Crystal	Symmetry	Theory	Result
vacancy-ordered double perovskite Rb2TeCl6	-	PET-MAD-S 1.6 (machine-learned potential)	unit-cell volume 1093 Å³; number of formula units Z 4
As1 Ga1 S4	I-4, no. 82	PBEsol	cell volume (Z = 2) 278.2 Å³
beta-HfF4	-	r2SCAN	unit cell volume (Z = 12) 722.4 Å³
Hf3 P2 S3	P-62m, no. 189	PBE	volume of the conventional unit cell 155.4 Å³; number of formula units Z 1